Computed values

NiPd4 (R-3m, No. 166); DFT-r2SCAN; lightness in the CIE L*a*b* color space 86; color coordinate a* 1; color parameter b* 3; CIELAB chroma C* 3
Zr6CuZn (Pm-3, No. 200); DFT-r2SCAN; lightness in the CIE L*a*b* color space 84; color coordinate a* 2; color parameter b* 0.00; CIELAB chroma C* 2
Hf3Pd12Bi (P4/mmm); DFT-r2SCAN; lightness in the CIE L*a*b* color space 81; color coordinate a* -1; color parameter b* -3; CIELAB chroma C* 3
VCr4Al (F-43m, No. 216); DFT-r2SCAN; lightness in the CIE L*a*b* color space 85; color coordinate a* -2; color parameter b* 2; CIELAB chroma C* 3
Mg4AuGe (P4/mmm); DFT-r2SCAN; lightness in the CIE L*a*b* color space 70; color coordinate a* 4; color parameter b* -4; CIELAB chroma C* 6
CaNi4B (P6/mmm); DFT-r2SCAN; lightness in the CIE L*a*b* color space 80; color coordinate a* 1; color parameter b* 2; CIELAB chroma C* 3
Nb12WSn3 (Pmmm, No. 47); DFT-r2SCAN; lightness in the CIE L*a*b* color space 81; color coordinate a* 2; color parameter b* 4; CIELAB chroma C* 4
SrPtN (P42/mmc, No. 131); DFT-r2SCAN; lightness in the CIE L*a*b* color space 66; color coordinate a* 11; color parameter b* 17; CIELAB chroma C* 20